Task: estimate the r²SCAN+rVV10 result for CaCuAs (P63/mmc).
Answer: net magnetic moment 0.00 μB/atom

Task: estimate the r2SCAN result for CCl₂Sc₂ (R3̄m).
Answer: net magnetic moment 0.00 μB/atom

Q: What does PBEsol give for Ra2BaUO6 (P21/c)?
A: The net magnetic moment is 0.00 μB/atom.

Task: estimate the r2SCAN result for LuMnSi₂ (lutetium manganese silicide) (Cmcm).
Answer: net magnetic moment 0.53 μB/atom

Task: estimate the r2SCAN result for Y₂ThC₃ (yttrium thorium carbide) (P3̄m1) (remark: the magnetic order is undecided).
Answer: net magnetic moment 0.30 μB/atom

Q: What does r²SCAN+rVV10 give for BCsN₂Rb₂ (P4₂/mnm)?
A: The net magnetic moment is 0.00 μB/atom.

Task: estimate the PBE result for Gd₂ZnS₄ (gadolinium zinc sulfide) (P2₁).
Answer: net magnetic moment 0.00 μB/atom

Q: What does r²SCAN+rVV10 give for Br₃CuO₂Y₂ (Pm)?
A: The net magnetic moment is 0.00 μB/atom.

Q: What does r²SCAN+rVV10 give for CaH₆O₁₃S₃ (R3c)?
A: The net magnetic moment is 0.00 μB/atom.

Q: What does PBE+U give for Co2As2O7 (P-31m)?
A: The net magnetic moment is 0.00 μB/atom.

Task: estimate the r²SCAN+U result for Ni₃O₄ (nickel oxide) (Pbam).
Answer: net magnetic moment 0.00 μB/atom

Task: estimate the r2SCAN result for KRuO₃ (potassium ruthenium oxide) (P6₃/mmc).
Answer: net magnetic moment 0.00 μB/atom

Task: estimate the r2SCAN result for K₂Li₄Cu₉Si₅ (potassium lithium copper silicide) (P4/nmm).
Answer: net magnetic moment 0.00 μB/atom

Task: estimate the r²SCAN+U result for Li3MnO3F (Pmmm).
Answer: net magnetic moment 0.00 μB/atom

When CoFe2Ga (L2_1, Fm-3m) is measured, the saturation moment per atom is 1.27 μB.
Task: estimate the PBE result for inverse Heusler CoFe₂Ga.
Answer: net magnetic moment 1.33 μB/atom

Task: estimate the PBE result for the Tb-Cu-Zn compound TbCuZn (Pnma) (remark: 4f moments left out).
Answer: net magnetic moment 0.00 μB/atom